Compound & Space group & Functional & Remark & Result \\
\hline
IrTeI & No. 156 & rev-vdW-DF2 & - & unit cell volume 82.74 Å³; number of formula units Z 1; volume per atom 27.58 Å³ \\
AgGaSi & F-43m & PET-OMat-S (machine-learned potential) & - & cell volume (12 atoms) 228.2 Å³ \\
YHS$_2$ & No. 31 & r2SCAN+rVV10 & - & unit-cell volume (Z = 2) 171.1 Å³ \\
NaYSTe & No. 160 & optB86b-vdW & - & conventional cell volume (hexagonal axes, Z = 3) 327.3 Å³ \\
Sn$_3$Co$_3$Si & No. 8 & GGA-PBEsol & - & cell volume V 227.6 Å³; number of formula units Z 2; volume per atom 16.25 Å³ \\
vacancy-ordered double perovskite Cs2ZrBr6 & Fm-3m & rev-vdW-DF2 & - & volume of the unit cell (36 atoms) 1262 Å³; volume per atom 35.05 Å³ \\
TlLi$_2$I$_3$ & No. 115 & vdW-DF3-opt1 & - & unit cell volume 197.7 Å³; number of formula units Z 1 \\
FeCoTe2 & Imm2 & GGA-PBEsol & - & unit cell volume 273.6 Å³; number of atoms in the cell 16; volume per atom 17.10 Å³ \\
AlZnAg$_2$ & No. 25 & r²SCAN & - & conventional cell volume (Z = 1) 64.16 Å³ \\
AlIn$_3$Au$_4$Sr$_2$ & No. 115 & r²SCAN & - & volume of the unit cell 241.6 Å³; number of atoms in the cell 10 \\
Zr$_2$SrBaO$_6$ & No. 123 & LAK & - & unit-cell volume 149.1 Å³; number of formula units Z 1 \\
NbLu$_2$LaO$_7$ & No. 63 & r²SCAN & doubtful: the cell isn't fully relaxed & conventional cell volume (Z = 4) 587.8 Å³ \\
Zn$_3$Hg$_2$S$_2$Te$_3$ & No. 160 & MACE-MPA-0 (machine-learned potential) & - & unit-cell volume (hexagonal axes) 859.5 Å³; number of formula units Z 3 \\
AlNi & No. 198 & r²SCAN & - & cell volume V (Z = 4) 95.95 Å³; volume per atom 11.99 Å³ \\
AlPN2 & P-4m2 & GGA-PBEsol & - & conventional cell volume (Z = 2) 85.10 Å³ \\
SnInAu$_{10}$ & No. 12 & GGA-PBEsol & - & volume of the conventional unit cell 426.1 Å³; number of atoms in the cell 24 \\
NiBa$_3$O$_4$ & No. 167 & rigid-ion Morse (force field) & - & unit cell volume (hexagonal axes) 909.2 Å³; number of atoms in the cell 48 \\
TiZrHfN$_3$ & No. 44 & GGA-PBE & - & unit cell volume 134.7 Å³; number of atoms in the cell 12 \\
Lu2TiO5 & Cmcm & MACE-MPA-0+D3(BJ) (machine-learned potential) & - & unit-cell volume (32 atoms) 442.0 Å³ \\
ScNbO4 & P-4m2 & GGA-PBE & - & cell volume V 65.09 Å³; number of atoms in the cell 6; volume per atom 10.85 Å³ \\
NiK$_2$Se$_2$ & No. 71 & r²SCAN & - & unit-cell volume (Z = 2) 256.2 Å³ \\
Mo$_5$P$_3$ & No. 62 & r2SCAN+rVV10 & - & unit cell volume (Z = 4) 454.4 Å³ \\
AlW$_8$C$_3$ & No. 89 & r²SCAN & - & volume of the unit cell (Z = 1) 152.5 Å³ \\
wurtzite CdO & No. 186 & MACE-MPA-0 (machine-learned potential) & - & unit cell volume (Z = 2) 68.14 Å³ \\
Bi2Sb2TeSe5 & Pm & PET-OMAD-S+D3(BJ) (machine-learned potential) & - & volume of the conventional unit cell 265.4 Å³; number of formula units Z 1 \\
Ga$_8$Ni$_3$CoBa$_4$ & No. 8 & GGA-PBEsol & - & volume of the unit cell (32 atoms) 674.5 Å³ \\
FeIr & Pm-3m & r²SCAN & - & unit-cell volume 26.74 Å³; number of formula units Z 1; volume per atom 13.37 Å³ \\
KZn4P3 & R-3m & r²SCAN & - & cell volume V (hexagonal axes, 24 atoms) 478.1 Å³ \\
tetragonal Cs$_2$TaOBrCl$_4$ & I4mm, tetragonal & r2SCAN+D3(BJ)-ATM & - & unit-cell volume 552.6 Å³; number of atoms in the cell 18 \\
In$_2$TiZr$_3$C$_2$ & No. 156 & GGA-PBEsol & - & unit-cell volume 137.0 Å³; number of atoms in the cell 8 \\
FeB-type MnB & - & GGA-PBE & - & cell volume V 66.69 Å³; number of atoms in the cell 8; volume per atom 8.336 Å³ \\
In$_2$Bi$_5$O$_{12}$ & No. 12 & r²SCAN & - & unit cell volume (Z = 2) 550.2 Å³ \\